Mn2CdTl3Cl9 [P-3m1]; r2SCAN+U+rVV10; basal-plane hole effective mass: 3.6 m₀; hole effective mass along the c axis: 12 m₀
NaHfO(AsO4) [C2/c]; r²SCAN; hole effective mass along the c axis: 0.30 m₀
PaKGeO5 [C2/c]; r²SCAN; hole band mass in a direction inclined at 3° to [001]: 1.1 m₀; hole effective mass at 3° from the a* axis: 12 m₀; hole eff. mass (b direction): 22 m₀
VBiO3F [P2_1/c]; r2SCAN+U; hole effective mass along the c axis: 7.4 m₀; hole eff. mass (b direction): 29 m₀
MnSrPoO6 [P312]; r²SCAN; basal-plane hole effective mass: 18 m₀; hole effective mass along the c axis: 12 m₀
UCr2Na2S6 [C2/m]; r²SCAN; hole mass 3° off the a-axis: 1.6 m₀; hole eff. mass (b direction): 11 m₀; m_h* (3° from c*): 11 m₀
Fe2MnI8 [C2/m]; r2SCAN+U+rVV10; effective hole mass 14° away from the [10−1] direction: 4.2 m₀; hole eff. mass (b direction): 5.2 m₀; effective hole mass 26° away from the [101] direction: 7.6 m₀
ordered Ba2AsBr0.75Cl0.25 [R-3m]; r2SCAN+rVV10; basal-plane hole effective mass: 3.2 m₀; hole effective mass along the c axis: 11 m₀
C14H10N2O9Zn [C2/c]; r2SCAN+rVV10; hole band mass in a direction inclined at 2° to [001]: 10 m₀; hole effective mass at 2° from the a* axis: 39 m₀
Hf2Li6O7 [C2/c]; r²SCAN; hole eff. mass (b direction): 1.2 m₀; effective hole mass 6° away from the [10−1] direction: 2.2 m₀; effective hole mass 7° away from the [101] direction: 5.9 m₀
Be2RbAsH2 [Cmcm]; r²SCAN; hole effective mass along a: 0.55 m₀; hole effective mass along the c axis: 1.7 m₀; hole eff. mass (b direction): 2.8 m₀
stillwellite-type NdSiBO5 [P3_1]; r²SCAN; hole effective mass along the c axis: 0.90 m₀
ordered CrSn0.5Ge0.5O4 [C2/m]; r2SCAN+U; effective hole mass 16° away from the [101] direction: 0.46 m₀; hole eff. mass (b direction): 2.1 m₀; effective hole mass 11° away from the [10−1] direction: 2.2 m₀
Ni(HSeO3)2·4H2O [C2/c]; r2SCAN+U+rVV10; hole band mass in a direction inclined at 8° to [001]: 6.3 m₀; hole effective mass at 8° from the a* axis: 16 m₀; hole eff. mass (b direction): 37 m₀
InNaTe2 [I4/mcm]; r2SCAN+rVV10; basal-plane hole effective mass: 0.47 m₀; hole effective mass along the c axis: 1.7 m₀
ScAgBaTe2Se [Cmcm]; r2SCAN+rVV10; hole effective mass along a: 0.23 m₀; hole eff. mass (b direction): 0.68 m₀; hole effective mass along the c axis: 0.93 m₀
InAsO4 [Cmcm]; r²SCAN; hole effective mass along a: 0.99 m₀; hole effective mass along the c axis: 3.0 m₀; hole eff. mass (b direction): 4.7 m₀
PbCaNa2F6 [R3]; r²SCAN; basal-plane hole effective mass: 18 m₀; hole effective mass along the c axis: 4.3 m₀
NaLa2WO6 [P21/c]; r2SCAN+U; hole eff. mass (b direction): 32 m₀; hole effective mass at 5° from the a* axis: 33 m₀
Rb2WCl2F4 [C2/m]; r2SCAN+U; hole eff. mass (b direction): 10 m₀; hole effective mass along the c axis: 35 m₀
NbKOBr2Cl2 [C2]; r2SCAN+rVV10; hole eff. mass (b direction): 1.5 m₀; effective hole mass 14° away from the [101] direction: 3.7 m₀; effective hole mass 18° away from the [10−1] direction: 4.4 m₀
Tl3RbCs2Cl6 [C2/m]; r2SCAN+rVV10; hole eff. mass (b direction): 2.1 m₀; hole band mass in a direction inclined at 2° to [001]: 2.2 m₀; hole effective mass at 2° from the a* axis: 15 m₀
C7H6N2 [P21]; r2SCAN+rVV10; hole eff. mass (b direction): 4.4 m₀; effective hole mass 7° away from the [101] direction: 8.1 m₀; effective hole mass 6° away from the [10−1] direction: 41 m₀
SnPdS3 [C2/m]; r2SCAN+rVV10; m_h* (13° from c*): 1.0 m₀; hole eff. mass (b direction): 1.2 m₀; hole mass 13° off the a-axis: 1.6 m₀